First-principles data

When rhombohedral SrCu₄As₂ (R3̄m) is calculated with DFT (PBEsol), the unit-cell volume (hexagonal axes, 21 atoms) is 343.8 Å³ and the volume per atom is 16.37 Å³.